Sr2Ir3AgSn4 (P-4m2) was studied in r²SCAN, where its mean atomic volume equals 23.0 A^3/atom.

La6CoPt2Br3 (C2/m, No. 12) was studied in r2SCAN+rVV10, where its main component Vzz of the EFG tensor at Co equals -0.71 ×10²¹ V/m², its asymmetry parameter of the electric field gradient at Co equals 0.23, its Co quadrupolar coupling constant CQ (absolute value) equals 7.25 MHz and its highest pure quadrupole resonance frequency of cobalt equals 1.54 MHz.

Within r2SCAN+rVV10, LaHBrCl (R3m) is found to have an average Bader volume of La of 19.9 Å3, an average Bader volume of H of 8.4 Å3, an average Bader volume of Br of 36.0 Å3 and an average Bader volume of Cl of 31.0 Å3.

the MoSe2(0001)/Nd2O2Se(0001) interface was studied in r2SCAN+rVV10, where its ideal work of separation (W_sep) equals 0.37 J/m2, its minimum distance across the interface d_min equals 3.17 Å and its interfacial dipole energy equals 0.15 eV.

PbSnSb2O8 (C2/m) was studied in PBEsol, where its E_f equals -1.36 eV atom⁻¹.

Within r2SCAN+U, a neutral Vac(O) center in AlMoO(PO4)2 (P4/ncc, No. 130) (site 4c at 0.25 0.25 0.48, O-rich) is found to have a change in total magnetic moment of 2 μ_B.

Within HSE06 + SOC, mobile holes (h⁺) in NaAu(SO4)2 (P2_1/c, No. 14) (remark: The holes are so heavy that they may hop rather than move in bands, which the calculation assumes) is found to have an absolute Seebeck coefficient S(T = 900 K) at doping level N = 1e+18 cm⁻³ of 842 uV/K, an absolute Seebeck coefficient S(T = 900 K) at doping level N = 1e+19 cm⁻³ of 644 uV/K, an absolute Seebeck coefficient S(T = 900 K) at doping level N = 1e+20 cm⁻³ of 446 uV/K and an absolute Seebeck coefficient S(T = 900 K) at doping level N = 1e+21 cm⁻³ of 248 uV/K.

K2CaZnAs2 (Ibam) was studied in r2SCAN+rVV10, where its main component Vzz of the EFG tensor at K equals -1.95 ×10²¹ V/m², its asymmetry parameter of the electric field gradient at K equals 0.36, its K quadrupolar coupling constant CQ (absolute value) equals 2.84 MHz, its highest pure quadrupole resonance frequency of potassium equals 1.45 MHz, its main component Vzz of the EFG tensor at Ca equals 3.15 ×10²¹ V/m² and its asymmetry parameter of the electric field gradient at Ca equals 0.10.

CaCo2As2 (P-3m1, No. 164) was studied in MS-B86bl, where its E_f equals -0.46 eV atom⁻¹.

The (001) surface of Y4CoPd (C2/c) (5.1 Å film) was studied in PBEsol, where its E_vac − EF equals 2.89 eV.

In2Bi (P6_3/mmc, No. 194) was studied in r2SCAN+rVV10, where its average Bader volume of In equals 25.9 Å3 and its average Bader volume of Bi equals 33.1 Å3.

Within EAM (force field), CuCo2Al3 (I4/mmm) (+2.25% shear strain between [100] and [001]) is found to have a strain energy Es of 1.371 meV atom⁻¹ and a shearing stress (τ) of 1.472 GPa.

Within PET-MAD-S 1.6+D3(BJ) (machine-learned potential), Ga3B2Sb5 (Imm2, No. 44) is found to have a mean atomic volume of 23.7 A^3/atom.

Within r2SCAN+rVV10, BaSrSb2 (Cm) is found to have an E_f of -1.12 eV atom⁻¹.

CsNaTe (P-6m2, No. 187) was studied in PET-OMAD-S (machine-learned potential), where its Voigt–Reuss–Hill shear modulus equals 6.80 GPa, its E_VRH equals 17.50 GPa, its second-order elastic constant C11 equals 31.04 GPa, its second-order elastic constant C12 equals 15.98 GPa, its second-order elastic constant C13 equals 5.56 GPa and its second-order elastic constant C33 equals 17.19 GPa.

Within r²SCAN, Ca2RuAuN (P4/mmm, No. 123) is found to have a B0 of 89 GPa.